DFT results

Crystal; Space group; Functional; Result
tetragonal TiTa2Ni2C3; I4/mmm, tetragonal; DFT-r2SCAN; unit cell volume (16 atoms) 176.2 Å³
cubic Mg4Rh7Ge6; Im-3m, cubic; DFT-r2SCAN; "volume of the conventional unit cell 526.0 Å³; number of formula units Z 2"